crystal & symmetry & theory & result \\
\hline
VZn3 & Pm-3m & r2SCAN & conventional cell volume (4 atoms) 54.00 Å³ \\
HfZr5Zn4 & P4mm & r2SCAN & volume of the unit cell 194.5 Å³; number of atoms in the cell 10 \\